DFT results

Pt3Cu4 [R3m], +2% biaxial strain in the (0001) plane / PBEsol / cell volume per atom 13.5 A^3/atom
Cu4Ca2SiGeS8 [Amm2] / r2SCAN / cell volume per atom 19.9 A^3/atom